Within r2SCAN+rVV10, Ba2GaAsO (No. 11) is found to have a rms displacement at 298 K (Ba, a) of 0.130 Å, a rms displacement at 298 K (Ba, b) of 0.100 Å, a rms displacement at 298 K (Ba, c) of 0.117 Å, a rms displacement at 298 K (Ga, a) of 0.106 Å, a rms displacement at 298 K (Ga, b) of 0.122 Å and a rms displacement at 298 K (Ga, c) of 0.105 Å.
BaIrSn3 (No. 107) was studied in r2SCAN meta-GGA, where its bulk modulus equals 73 GPa.
V2RuC (No. 166) was studied in r2SCAN meta-GGA, where its elastic constant (C11) equals 507 GPa, its elastic constant (C12) equals 151 GPa, its elastic constant (C13) equals 155 GPa, its elastic constant (C33) equals 526 GPa, its elastic constant (C44) equals 84.7 GPa and its elastic constant (C14) equals 43.2 GPa.
Within r2SCAN+U+rVV10 and HSE06, monoclinic MnSO3·3H2O is found to have a highest polar longitudinal frequency of 3518 cm-1.
Within r2SCAN meta-GGA, Ba2MgReO6 (barium magnesium rhenium oxide) (No. 225) is found to have a permittivity at 633 nm (ε1) of 4.5 and a permittivity at 633 nm (ε2) of 0.03.
rooseveltite (bismuth orthoarsenate) was studied in r2SCAN meta-GGA, where its electron mass (at 8° from a) equals 0.63 m_e, its electron mass (along b) equals 0.71 m_e and its electron mass (at 8° from the normal to the ab plane) equals 0.87 m_e.
Holes in AgSn2As3 (No. 9) was studied in r2SCAN + SOC (remark: The undoped crystal's own electrons and holes change the coefficient by 10 μV/K or more up to 10¹⁹ per cm³ at 300 K, up to 10²⁰ at 600 K and up to 10²⁰ at 900 K, and the second set's often at heavier doping and lower temperature too. Those values, of which some even have their sign reversed, hang on the overlap, and on giving electrons and holes the same relaxation time. r2SCAN can close a real gap. HSE06 gives these bands a gap of 0.04 eV), where its Seebeck coefficient at 900 K (doping 1e+18 per cm³) equals -50 μV/K, its Seebeck coefficient at 900 K (doping 1e+19 per cm³) equals -40 μV/K, its Seebeck coefficient at 900 K (doping 1e+20 per cm³) equals 50 μV/K and its Seebeck coefficient at 900 K (doping 1e+21 per cm³) equals 75 μV/K.
Within r2SCAN meta-GGA, V2IrPd5 (No. 38) is found to have a mean Bader charge (V) of 1.31 e, a mean Bader charge (Ir) of -0.71 e and a mean Bader charge (Pd) of -0.38 e.
Ba3FeWMoO9 (P4mm) was studied in r2SCAN meta-GGA, where its formation energy equals -2.61 eV/atom.
Rh4As4SeS3 (No. 8) was studied in DFT-LDA (remark: doubtful: it includes the strain energy of another functional's geometry), where its formation energy equals -0.68 eV/atom.
Sc3MgZn (No. 63) was studied in r2SCAN meta-GGA, where its states at the Fermi level equals 0.78 per eV per atom.
Within r2SCAN+rVV10, an O_i[0] center in W2TiMoTe8 (No. 187) (pure-element reservoirs, 36-atom supercell) is found to have a formation energy of -1.27 eV.